{"compound": "Ca₅PdGa₂", "space_group": "I4/mcm", "method": "DFT-r2SCAN", "σ_abs/V for a small spherical nanoparticle in water at λ = 400–700 nm [μm²/μm³]": 33, "σ_abs/V for a small spherical nanoparticle in water at λ = 700–1350 nm [μm²/μm³]": 6.5}
{"compound": "Tb₄MgIr", "space_group": "F-43m", "method": "DFT-r2SCAN", "σ_abs/V for a small spherical nanoparticle in water at λ = 400–700 nm [μm²/μm³]": 16, "σ_abs/V for a small spherical nanoparticle in water at λ = 700–1350 nm [μm²/μm³]": 5.9}